Simulation summary

compound	symmetry	functional	result
Mo₃Co₂N	P4₁32	r2SCAN meta-GGA	energy above the ground-state hull 35 meV atom⁻¹; cohesive energy of the solid 5.34 eV/atom; DOS at EF 0.73 per eV per atom; Sommerfeld parameter γ from the bare DOS at EF 10.32 mJ/(mol K²); theoretical density 9.54 g cm⁻³
Ti₆Rh₅Pd	Immm	r2SCAN meta-GGA	energy above the ground-state hull 34 meV atom⁻¹; cohesive energy of the solid 5.69 eV/atom; DOS at EF 0.97 per eV per atom; Sommerfeld parameter γ from the bare DOS at EF 27.4 mJ/(mol K²); theoretical density 8.46 g cm⁻³
ScTi₃N₄	Pm3̄m	PBEsol+DMFT	electronic specific heat coefficient 8.048 mJ/(mol K²)
Zr₂Ni₆Cu	C2/m	r2SCAN meta-GGA	energy above the ground-state hull 29 meV atom⁻¹; cohesive energy of the solid 5.16 eV/atom; DOS at EF 0.69 per eV per atom; Sommerfeld parameter γ from the bare DOS at EF 14.67 mJ/(mol K²); theoretical density 8.64 g cm⁻³